DFT results

According to r²SCAN, Mg3Al (Pm-3m) has a unit cell volume (4 atoms) of 82.60 Å³. At the optB88-vdW level, rock-salt BP shows a volume of the unit cell of 82.69 Å³, a number of formula units Z of 4 and a volume per atom of 10.34 Å³. At the HSE06 level, LuGaN2 (Pna2_1) shows a cell volume (Z = 4) of 221.0 Å³. According to SCAN, AlHfNbO6 (P42nm) has a unit cell volume of 196.9 Å³ and a number of formula units Z of 2. At the r2SCAN+U+rVV10 level, Rb2MnCl6 (Fm-3m) shows a conventional cell volume (Z = 4) of 929.9 Å³. At the PET-OMat-S (machine-learned potential) level, Pb3MgSnS5 (R3m) shows a conventional cell volume (hexagonal axes) of 741.3 Å³, a number of formula units Z of 3 and a volume per atom of 24.71 Å³. At the PET-OMat-S (machine-learned potential) level, Pd5Pt7Zn2Al2 (I-42m) shows a unit cell volume of 480.3 Å³ and a number of atoms in the cell of 32. According to r2SCAN+rVV10, half-Heusler ThNiSn has a unit cell volume of 279.2 Å³ and a number of formula units Z of 4. According to HSE06, Cu2ZnSiSTe3 (Cm) has a volume of the unit cell (Z = 2) of 392.3 Å³ and a volume per atom of 24.52 Å³. According to r²SCAN, Pt4Cd2Si (P4/mmm) has a cell volume of 114.3 Å³ and a number of atoms in the cell of 7. According to PET-OMat-S+D3(BJ) (machine-learned potential), SrCdSSe (R3m) has a unit cell volume (hexagonal axes) of 295.9 Å³ and a number of atoms in the cell of 12. At the PBEsol level, NiHfS2 (P3m1) shows a cell volume V (4 atoms) of 65.16 Å³. At the r²SCAN level, Nb3CuAu2Zn6 (Cmmm) shows a conventional cell volume of 366.6 Å³, a number of formula units Z of 2 and a volume per atom of 15.28 Å³. At the r²SCAN level, chalcopyrite ZnGeAs2 (I-42d) shows a volume of the unit cell (16 atoms) of 359.5 Å³. At the PBEsol level, Sr2Hf2ZrO8 (C2/m) shows a volume of the conventional unit cell of 389.6 Å³, a number of atoms in the cell of 26 and a volume per atom of 14.99 Å³. According to r²SCAN, Y2MnAl3 (R-3m) has a unit-cell volume (hexagonal axes, 18 atoms) of 362.0 Å³ and a volume per atom of 20.11 Å³. At the r²SCAN level, Zr12AlIn5N6 (P-62m) shows a conventional cell volume (24 atoms) of 415.3 Å³. According to r²SCAN, BaSrPtAg (Amm2) has a unit cell volume of 243.6 Å³ and a number of formula units Z of 2. At the PET-OMat-S (machine-learned potential) level, MgHg2ZnTe4 (R3m) shows a cell volume (hexagonal axes, 24 atoms) of 825.8 Å³. According to r2SCAN+D3(BJ), In7GaSe4S4 (P3m1) has a cell volume V of 437.7 Å³, a number of formula units Z of 1 and a volume per atom of 27.36 Å³. According to r2SCAN+rVV10, Rb2MgGeTe4 (I-42m) has a unit-cell volume of 553.9 Å³ and a number of formula units Z of 2. According to PBEsol, SnGe6Se3S2Te2 (Imm2) has a unit cell volume (Z = 2) of 650.2 Å³. At the r²SCAN level, Na4PbGe2S6 (C2) shows a unit cell volume of 594.9 Å³ and a number of atoms in the cell of 26. According to PET-OMAD-S (machine-learned potential), HfB12 (Fm-3m) has a volume of the conventional unit cell (Z = 4) of 397.3 Å³.